Simulation summary

r2SCAN predicts that Ag2ZnAsSe3S (#1) has a unit cell volume (8 atoms) of 197.4 Å³. r2SCAN+rVV10 predicts that Rb2CuCoBr6 (#139) has a unit cell volume of 553.2 Å³ and a number of atoms in the cell of 20. r2SCAN predicts that Ti2MnPt2CuMg2 (#115) has a unit cell volume (Z = 1) of 117.0 Å³ and a volume per atom of 14.63 Å³. MACE-MPA-0+D3(BJ) (machine-learned potential) predicts that In2GaAlO6 (#8) has a unit cell volume (20 atoms) of 236.2 Å³ and a volume per atom of 11.81 Å³. r2SCAN+U predicts that Cs3CrO4 (#62) has a unit cell volume of 718.7 Å³ and a number of atoms in the cell of 32. r2SCAN predicts that MgNi3B2 (#180) has a unit cell volume (Z = 3) of 176.6 Å³. rev-vdW-DF2 gives WZrS2Se2 (#156) a unit cell volume of 128.5 Å³ and a number of formula units Z of 1. r2SCAN+D3(BJ)+SOC predicts that Zr2Ir (I4/mmm) has a unit cell volume (Z = 2) of 113.9 Å³ and a volume per atom of 18.99 Å³. r2SCAN predicts that In3GaPAs3 (Pmm2) has a unit cell volume (8 atoms) of 210.5 Å³. HISS predicts that SnGe2SiO8 (P-4) has a unit cell volume of 210.7 Å³ and a number of atoms in the cell of 12. r2SCAN gives TlSbTe2 (thallium antimony telluride) (#194) a unit cell volume (Z = 2) of 278.3 Å³ and a volume per atom of 34.79 Å³. r2SCAN predicts that Ca3ThZr2N6 (C2/m) has a unit cell volume of 346.6 Å³ and a number of atoms in the cell of 24. r2SCAN gives Hf6P2As (#189) a unit cell volume of 164.3 Å³ and a number of atoms in the cell of 9. r2SCAN predicts that Y3SbP2 (#164) has a unit cell volume (Z = 1) of 150.1 Å³. OFR2 predicts that Ta4AlC3 MAX phase has a unit cell volume of 203.2 Å³ and a number of formula units Z of 2. PET-OMAD-S (machine-learned potential) predicts that Ag3Pt (#221) has a unit cell volume (4 atoms) of 64.26 Å³. GFN1-xTB (tight binding) predicts that ordered Si0.5Ge1.5C3 (#8) has a unit cell volume of 216.2 Å³ and a number of atoms in the cell of 20. r2SCAN predicts that KAu (Fm-3m) has a unit cell volume of 296.0 Å³ and a number of atoms in the cell of 8. PBE gives TiVO4 (#44) a unit cell volume (12 atoms) of 136.4 Å³ and a volume per atom of 11.37 Å³. r2SCAN+rVV10 predicts that ordered Mg0.2Hg0.8Te (#119) has a unit cell volume of 689.0 Å³, a number of atoms in the cell of 20 and a volume per atom of 34.45 Å³. PBEsol gives Mo4InSe8 (#216) a unit cell volume of 1078 Å³ and a number of atoms in the cell of 52. PBEsol predicts that Rb3YI6 (#148) has a unit cell volume (hexagonal axes, Z = 3) of 1480 Å³. PBEsol predicts that Sc6ZnAl5 (Cmmm) has a unit cell volume of 447.7 Å³ and a number of atoms in the cell of 24. SevenNet-0 (machine-learned potential) gives AuAlMn3O8 (#8) (remark: doubtful: it relaxed to a cell whose proportions differ from the given one's by over 8%) a unit cell volume (26 atoms) of 306.5 Å³. PBEsol predicts that H4CoO2Br2 (#12) (remark: doubtful: the cells may differ in a second way, such as a distortion that only some of them made, so their differences needn't come from the stated change) has a unit cell volume of 257.1 Å³, a number of atoms in the cell of 18 and a volume per atom of 14.28 Å³. r2SCAN gives BaRu2O6 (#162) a unit cell volume (Z = 1) of 135.5 Å³ and a volume per atom of 15.06 Å³. HSE06 gives LaLuCu2O2Te2 (#99) a unit cell volume (Z = 1) of 155.1 Å³. r2SCAN gives Nb3VO10 (P-4) a unit cell volume (Z = 1) of 189.7 Å³. r2SCAN predicts that BaSrCaRuO6 (#216) (remark: not the ground state) has a unit cell volume (40 atoms) of 566.0 Å³ and a volume per atom of 14.15 Å³. PBEsol predicts that Sn2Zn3O5 (#160) has a unit cell volume (hexagonal axes, 30 atoms) of 419.5 Å³ and a volume per atom of 13.98 Å³. PBEsol gives Ag2Sn3 (#164) a unit cell volume of 118.8 Å³ and a number of formula units Z of 1. HSE06 gives SrNiBr6 (R-3) a unit cell volume (hexagonal axes, 24 atoms) of 715.2 Å³.